## Cu2NiSn (space group Fm-3m)
vdW-DF2 results
net magnetic moment per formula unit: 0.00 μB

## Cs2Co2O5 (space group Cmce, #64)
r²SCAN results
magnetic moment: 0.00 μB/formula unit

## Ca11La3Sm2O14 (space group P4mm, #99)
r2SCAN0 results
remark: 4f moments left out
total spin moment per formula unit: 1.04 μB

## HoAlS3 (space group R32, #155)
r2SCAN+rVV10 results
remark: 4f moments left out
magnetic moment: 0.00 μB per formula unit

## Sr2CuO2Br2 (space group I4/mmm)
r²SCAN results
remark: in its own antiferromagnetic order
magnetic moment: 0.00 μB/formula unit

## CaPd3F9 (space group Cc, #9)
r²SCAN results
net moment: 0.00 μB per formula unit

## MgMn3N (space group Pm-3m, #221)
r²SCAN results
remark: the magnetic order is undecided
magnetic moment per formula unit: 0.00 μB

## VTe5 (space group Cmcm, #63)
rVV10 results
remark: other calculations of this phase find no net moment
total spin moment: 0.99 μB/formula unit

## NiZn2Al (space group P2/m, #10)
r²SCAN results
total spin moment: 0.00 μB/formula unit

## KNaCuAs (space group Amm2, #38)
r²SCAN results
total magnetic moment per formula unit: 0.00 μB

## La3FeAg (space group C2/m, #12)
r²SCAN results
total magnetic moment: 2.32 μB per formula unit

## RhCo2Ni (space group P3m1)
GGA-PBEsol results
remark: another spin order may be lower
total spin moment: 4.60 μB/formula unit

## Li6Tc4O17 (space group R-3)
r²SCAN results
magnetic moment: 0.00 μB/formula unit

## B2O2S (space group C2, #5)
r2SCAN+rVV10 results
magnetic moment: 0.00 μB per formula unit

## FeRh4Si2 (space group R-3m, #166)
r²SCAN results
remark: the magnetic order is undecided
net moment: 4.22 μB/formula unit

## WMo4ReC6 (space group P-62m, #189)
r²SCAN results
net moment per formula unit: 0.00 μB